DFT results

TaY3O7 [Cmcm, orthorhombic] by DFT (PBEsol) -> cell volume V 570.9 Å³, number of formula units Z 4, volume per atom 12.98 Å³
Bi2TeSe5 [Pm, monoclinic] by r2SCAN+rVV10 -> conventional cell volume 211.1 Å³, number of formula units Z 1
GdRbP2S6 [P-1, triclinic] by r2SCAN+rVV10 -> unit cell volume 483.8 Å³, number of atoms in the cell 20
Pd4Se [P-421c] by DFT (r2SCAN) -> volume of the unit cell (10 atoms) 158.7 Å³, volume per atom 15.87 Å³